When Y6AsP2Te3 (131) (space group C2/m) (terminated by 3 Y over AsP2Te3) is calculated with r2SCAN+rVV10, the mean in-plane tensile surface stress is 1.3 N/m.

When the (10-11) surface of SrZrN2 (space group R-3m) (ending in half a plane of Sr over N) is calculated with r2SCAN, the mean in-plane tensile surface stress is 1.3 N/m.

When Fe3Mn5 (221) (space group Cmmm) (terminated by Fe3Mn5 over Fe3Mn5) is calculated with r2SCAN, the mean in-plane tensile surface stress is 0.2 N/m.

When SmKS2 (0001) (space group R-3m) (terminated by half a plane of K over S) is calculated with r2SCAN+rVV10, the mean in-plane tensile surface stress is -0.2 N/m.

We ran r2SCAN on AlGa4Au3La2 (112) (space group P-4m2) (terminated by AuGa over La2AuGa2Al) and found that its mean in-plane tensile surface stress is 1.3 N/m.

When Pt2ZrMg (110) (space group Fm-3m) (terminated by Pt2ZrMg over Pt2ZrMg) is calculated with r2SCAN, the mean in-plane tensile surface stress is 1.9 N/m.

When Ni5EuAs3 (010) (space group Cmcm) (terminated by half a plane of Ni over 2 Ni and 3 As) is calculated with r2SCAN, the mean in-plane tensile surface stress is -0.2 N/m.

When GeVO2 (01-12) (space group R-3m) (terminated by O over GeV) is calculated with r2SCAN, the mean in-plane tensile surface stress is -0.3 N/m.

We ran r2SCAN on face-centered tetragonal indium (110) (terminated by half a plane of In over In) and found that its mean in-plane tensile surface stress is 0.7 N/m.

We ran r2SCAN on the (210) surface of VCoSi (space group Pnma) (ending in Si over V) and found that its mean in-plane tensile surface stress is 1.5 N/m.

When the (010) surface of WMo2 (space group Fmmm) (ending in WMo2 over WMo2) is calculated with r2SCAN, the mean in-plane tensile surface stress is 3.5 N/m.

When SnHgRb2Te4 (100) (space group I-42m) (terminated by 2 Te over Rb2HgSn) is calculated with r2SCAN+rVV10, the mean in-plane tensile surface stress is 0.1 N/m.

When Zr8ON2 (100) (space group C2/m) (terminated by half a plane of O over Zr3N) is calculated with r2SCAN, the mean in-plane tensile surface stress is 1.3 N/m.

We ran r2SCAN on the (010) surface of TbNiGe3 (space group Cmmm) (ending in 2 Ge over Ni) and found that its mean in-plane tensile surface stress is 2.0 N/m.

We ran r2SCAN on CuLa3 (021) (space group Cmcm) (terminated by La over LaCu) and found that its mean in-plane tensile surface stress is 0.6 N/m.

When Ga2NiY (010) (space group Cmcm) (terminated by Y over 2 Ga) is calculated with r2SCAN, the mean in-plane tensile surface stress is 0.5 N/m.